Calculated properties

InHf3N4 (Pm-3m) by PBEsol -> volume of the unit cell 94.11 Å³, number of atoms in the cell 8
RhPtMo6 (Pm-3) by BEEF-vdW -> volume of the unit cell (Z = 1) 125.6 Å³
CdZn3Se8 (R-3) by MACE-MPA-0 (machine-learned potential) -> volume of the unit cell (hexagonal axes) 822.2 Å³, number of atoms in the cell 36, volume per atom 22.84 Å³
CoLiF4 (P2_1/c) by r2SCAN -> volume of the unit cell (12 atoms) 127.6 Å³